Simulation summary

We ran hybrid DFT (HSE06) on orthorhombic Na2NiRhF8 (space group Cmmm, no. 65) and found that its largest magnitude of the magnetisation integrated over one Ni-centred atomic sphere is 1.73 μ_B and its largest magnitude of the magnetisation integrated over one Rh-centred atomic sphere is 0.61 μ_B.
When monoclinic KCuPO4 (space group P21, no. 4) is calculated with hybrid DFT (HSE06), the largest magnitude of the magnetisation integrated over one Cu-centred atomic sphere is 0.77 μ_B.
When monoclinic CuS3O9 (space group Cc, no. 9) is calculated with hybrid DFT (HSE06), the largest magnitude of the magnetisation integrated over one Cu-centred atomic sphere is 0.81 μ_B.
When monoclinic La(SeO3)2 (space group P21/c, no. 14) is calculated with hybrid DFT (HSE06), the largest magnitude of the magnetisation integrated over one O-centred atomic sphere is 0.19 μ_B.